Simulation summary

At the r2SCAN+U level, ZnWO₃ [C2/c, #15] shows a bulk modulus of 216 GPa.
At the DFT (r2SCAN) level, Sr₃AgGa₂ [Cmmm, #65] shows an interband ε2 (0.5 eV) of 47, an interband ε2 (0.75 eV) of 41, an interband ε2 (1 eV) of 30, an interband ε2 (1.25 eV) of 22, an interband ε2 (1.5 eV) of 11 and an interband ε2 (2 eV) of 8.8.
According to r2SCAN+rVV10, cobalt monosilicide (100) [P2₁3] deposited on potassium chloride (100) [Fm3̄m] has a shortest distance across of 2.50 Å and an interface dipole of 2.09 eV.
At the DFT-PBEsol level, PbCdSn₂Se₄ [C2/m, #12] shows a lowest optical phonon at the zone centre (negative if imaginary) of 51.19 cm⁻¹.
At the hybrid DFT (HSE06) level, La₄CoNi₃O₁₀ [P1̄, #2] shows a largest spin moment on one atom of 1.709 μB.
At the DFT (r2SCAN) level, the 99Ru Mössbauer spectrum of Ba₂NiRuO₆ [P6₃/mmc, #194] shows an isomer shift against Ru metal (Ru) of 0.05 mm/s, a quadrupole coupling (Ru) of 0.04 mm/s, a field gradient Vzz (Ru) of 0.54 ×10²¹ V/m² and a field gradient's asymmetry (Ru) of 0.00.
At the DFT (r2SCAN) level, W_Ga in Ga₂O₃ glass (mean over sites) (remark: the same calculation in HSE06 failed its lab check; a learned potential made the glass) shows a transition level above valence band (+3/+2) of 1.99 eV, a transition level above valence band (+2/+1) of 2.57 eV, a transition level above valence band (+1/0) of 2.93 eV, a transition level above valence band (0/-1) of 3.46 eV and a transition level above valence band (+2/0) of 2.73 eV.
According to DFT (r2SCAN), Y₄Ni₁₃C₄ [Cmmm, #65] has a states at the Fermi level per eV per atom of its element (Y 4d) of 0.27, a states at the Fermi level per eV per atom of its element (Ni 3d) of 0.47 and a states at the Fermi level per eV per atom of its element (C 2p) of 0.20.
According to DFT (r2SCAN), K₄AgZn₃F₁₂ [Im3̄m, #229] has an energy above hull of 22 meV/atom, a cohesive energy of 3.68 eV/atom and a density of 4.07 g/cm³.
According to hybrid DFT (HSE06), Li₂CaMg₂HfN₄ [P3̄m1, #164] has a theoretical band gap of 2.0 eV.
At the hybrid DFT (HSE06) level, neutral Y_Al in MgY₂AlN [P4/mmm, #123] (30-atom cell) shows a density of states within about 0.4 eV of the Fermi level of 0.396 states/eV per atom.
According to r2SCAN+rVV10, RbNaOsCl₆ [C2, #5] has a nearest neighbours (Os–Cl) of 2.33 Å, a nearest neighbours (Na–Cl) of 2.73 Å and a nearest neighbours (Rb–Cl) of 3.21 Å.
At the DFT (r2SCAN) level, Ca8AgAl2 [Immm] shows a log moment slope with log volume of 2.41 and a hydrostatic bulk modulus of 25.2 GPa.
According to DFT (r2SCAN), Yb₂MoN₄ [Pnma, #62] has a density of 8.95 g/cm³, an energy above competing phases of 14 meV/atom and a cohesive energy of 5.23 eV/atom.
At the DFT (r2SCAN) level, CaPtIn₃ [I4mm, #107] shows a width of hyperbolic range of 0.00 eV and a mean interband ε2 from 800 to 2500 nm of 18.
According to HSE12s, NbNiSn [F-43m] (at 1.5 GPa) has a density of states within about 0.2 eV of the Fermi level of 0.714 states/eV per atom and a mean Fermi velocity of 3.640 10⁵ m/s.
At the r2SCAN with HSE06 band edges level, Beᵢ in bromellite (beryllium oxide) (remark: further charges may be stable) shows an emission width at 300 K (hole capture at charge +1) of 1.15 eV.
According to DFT (r2SCAN), FeRu₄Ir₄ [I4/mmm, #139] has a field gradient Vzz (Fe) of 0.51 ×10²¹ V/m², a field gradient's asymmetry (Fe) of 0.00, a field gradient Vzz (Ru) of 2.05 ×10²¹ V/m², a quadrupole coupling size (Ru) of 22.8 MHz and a highest NQR line (Ru) of 6.84 MHz.
According to r2SCAN with HSE06 band edges, Sb vacancy in Sr2ScSbO6 [P21/c] (remark: further charges may be stable) has a unpaired electrons (charge +3) of 0.00, a unpaired electrons (charge -1) of 0.00, a unpaired electrons (charge -4) of 1 and a unpaired electrons (charge -5) of 0.00.
At the HSE06+SOC level, holes in alpha-beryllium sulfate (remark: The holes are so heavy that they may hop rather than move in bands, which the calculation assumes) shows a highest power factor over relaxation time (300 K) of 21 ×10¹⁰ W/(m K² s), a highest power factor over relaxation time (600 K) of 18 ×10¹⁰ W/(m K² s) and a highest power factor over relaxation time (900 K) of 17 ×10¹⁰ W/(m K² s).
At the HSE06+BSE level, Rb₂LiNF₆ [Fm3̄m, #225] shows a binding energy of the lowest direct exciton of 2.483 eV and an energy of the lowest bright exciton of 2.500 eV.
According to DFT (r2SCAN), YMgAlS₄ [Imma, #74] (at 300 K) has a frequency below which heat is carried in 100 nm grains (50%) of 70 cm-1 and a frequency below which heat is carried in 100 nm grains (90%) of 196 cm-1.
According to hybrid DFT (HSE06), v_Sb in Mg₂GaSbN₄ [Pmn2₁, #31] has a transition level above valence band (0/-1) of 2.34 eV and a transition level below conduction band (0/-1) of 0.30 eV.
At the hybrid DFT (HSE06) level, Va_V in zircon-type lutetium orthovanadate (remark: further charges may be stable) shows a transition level above valence band (-3/-5) of 4.20 eV and a transition level below conduction band (-3/-5) of 0.28 eV.
At the r2SCAN+rVV10 level, Na2Ni(NH3)2(NH2)4 [I4/m] shows an electron effective mass of 0.55 m_e.
According to r2SCAN with HSE06 band edges, Al_Zn in double perovskite Sr₂ZnMoO₆ [I4/m, #87] (in the growth that favours it most) (remark: further charges may be stable) has a formation energy with Fermi level in mid gap of -1.33 eV.
At the r2SCAN+U level, AlTi₂VO₆ [P1, #1] shows a vibrational free energy (50 K) of 74 meV/atom, a vibrational free energy (100 K) of 73 meV/atom, a vibrational free energy (200 K) of 68 meV/atom, a vibrational free energy (298 K) of 56 meV/atom, a vibrational free energy (600 K) of -16 meV/atom and a vibrational free energy (1000 K) of -165 meV/atom.
According to hybrid DFT (HSE06), CuAg [Pmmn, #59] (remark: without LO-TO splitting) has a highest zone-center phonon of 187 cm-1.
At the r2SCAN+rVV10 level, LiAuBr₂ [R3̄m, #166] shows a formation energy of -0.9 eV/atom.
According to DFT (r2SCAN), Na3Ca2TcO6 [C2/m] has a magnetic moment of 0.2 μB/atom.
At the DFT (r2SCAN) level, ZnIn₄Ga [I422, #97] shows an electrons per atom (filled shells, Zn 3d) of 10, a band centre from the Fermi level (filled shells, Zn 3d) of -7.77 eV, an electrons per atom (filled shells, In 5s) of 1.3, a band centre from the Fermi level (filled shells, In 5s) of -4.57 eV, an electrons per atom (filled shells, In 5p) of 1.8 and a band centre from the Fermi level (filled shells, In 5p) of -3.70 eV.
At the DFT (r2SCAN) level, Cu3InSe4 [I-42m] shows a wavelength (dip in reflectance) of 630 nm and a reflectance (dip in reflectance) of 3 %.